Simulation summary

GaAl₂Se₃ (space group C2/m), in the GaAl₂Te₃ lattice; HSE06+D3; mean distance to the nearest neighbour: 2.483 Å; mean distance from the Se site to its 3 nearest neighbours: 2.532 Å
Ti₄MoBi (space group C2/m), (110) surface, 12.9 Å thick layer; r²SCAN; mean distance to the nearest neighbour: 2.651 Å; distance between the film's outermost nuclei: 12.40 Å; shortest distance between two atoms: 2.366 Å
A15 V₃Sn (space group Pm3̄n), -1.5% strain along the [110] axis, no transverse cell relaxation; r²SCAN; mean distance to the nearest neighbour: 2.519 Å; shortest distance from Sn to its first shell of neighbours: 2.741 Å; longest distance from Sn to its first shell of neighbours: 2.751 Å
magnesium silicide (Mg₂Si) (space group P6̄2m), (101̄0) surface, 6.1 Å thick layer; r²SCAN; mean distance to the nearest neighbour: 2.660 Å; distance between the film's outermost nuclei: 4.527 Å; shortest distance between two atoms: 2.610 Å
rock-salt HfN (space group Fm-3m), +2% biaxial strain in the (111) plane, other dimensions held; r²SCAN; mean distance to the nearest neighbour: 2.293 Å; shortest distance from Hf to its first shell of neighbours: 2.293 Å; longest distance from Hf to its first shell of neighbours: 2.293 Å
CdAuP (space group P6₃/mmc), in the CaAuP lattice; r²SCAN; mean distance to the nearest neighbour: 2.695 Å; mean distance from the Cd site to its 12 nearest neighbours: 3.163 Å
RhCu5 (space group Cmmm), +5.4% shear strain between [100] and [001]; r²SCAN; mean distance to the nearest neighbour: 2.506 Å; shortest distance from Rh to its first shell of neighbours: 2.519 Å; longest distance from Rh to its first shell of neighbours: 2.659 Å
CsInW2O8 (space group P-3m1), -3% biaxial strain in the (10-10) plane, other dimensions held; r²SCAN; mean distance to the nearest neighbour: 1.904 Å; shortest distance from In to its first shell of neighbours: 2.109 Å; longest distance from In to its first shell of neighbours: 2.120 Å
Be2ZnSe3 (space group Cc), +3.6% biaxial strain in the (001) plane, other dimensions held; r²SCAN; mean distance to the nearest neighbour: 2.307 Å; shortest distance from Be to its first shell of neighbours: 2.274 Å; longest distance from Be to its first shell of neighbours: 2.347 Å
cobalt monoboride (CoB) (space group I4₁/amd), (110) surface, 5.2 Å thick layer; r²SCAN; mean distance to the nearest neighbour: 1.911 Å; distance between the film's outermost nuclei: 4.020 Å; shortest distance between two atoms: 1.787 Å
Sc₂AlBN₄ (space group Pm), in the Ga₂AlBN₄ lattice; r²SCAN; mean distance to the nearest neighbour: 1.723 Å; mean distance from the Sc site to its 4 nearest neighbours: 2.145 Å
CrAg₂ (space group Cmcm), in the CrPt₂ lattice; r²SCAN; mean distance to the nearest neighbour: 2.728 Å; mean distance from the Ag site to its 12 nearest neighbours: 2.763 Å
YRuSi (space group P4/nmm), in the YFeSi lattice; r²SCAN; mean distance to the nearest neighbour: 2.565 Å; mean distance from the Ru site to its 4 nearest neighbours: 2.380 Å
LaIrAl, film with its surfaces parallel to the (010) planes, film thickness ~8 Å, plane indexed on the ordered lattice, Ga replacing the outermost Al atoms; GGA-PBEsol; mean distance to the nearest neighbour: 2.643 Å; height between the outermost atoms: 6.477 Å; distance from a replaced site to the nearest atom of the rest of the film: 2.563 Å
CsAcS2 (space group R-3m), (11-20) surface, 4.4 Å film; HSE; mean distance to the nearest neighbour: 2.957 Å; distance between the film's outermost nuclei: 2.584 Å; shortest distance between two atoms: 2.790 Å
Ba₂CdSeO₆ (space group Fm3̄m), in the Ba₂MgSeO₆ lattice; r²SCAN; mean distance to the nearest neighbour: 2.037 Å; mean distance from the Cd site to its 6 nearest neighbours: 2.191 Å